DFT results

r2SCAN+rVV10 run on CsH(110) on top of Cs2O(0001) finished: work of separation W_sep = 0.18 J m-2, minimum interfacial distance = 2.88 Å, dipole potential step across the interface = 0.27 eV
DFT (r2SCAN) run on intermetallic ErCu2Ga2 (space group I4/mmm) finished: intermediate principal plasma energy normalized to the largest = 0.82, solar absorptivity of a planar surface = 33 %, visible light transmittance of a film 10 nm thick = 50 %, localised surface plasmon Q factor (−ε1/ε2) for 633 nm light = 1.21, R(633 nm) = 71 %, reflectivity difference ΔR between polarisations at λ = 633 nm = 15 points
DFT (r2SCAN) run on intermetallic ZrCoGa (space group P-62m), isolated Bi impurity (remark: it replaces Ga) finished: E_sol at the solubility limit = 0.78 eV, solute-induced volume change = 10.6 Å³ per solute atom
DFT (r2SCAN) run on intermetallic Zr3Ir2Pd (space group Cmmm) finished: plasma frequency = 4.79 eV, rms electron group velocity at EF = 4.51 ×10⁵ m/s, ρ·λ = 10.6 ×10⁻¹⁶ Ω m², ħω_p,min = 4.00 eV, ωp,max = 5.33 eV, ρ × λ (best axis) = 8.25 ×10⁻¹⁶ Ω m²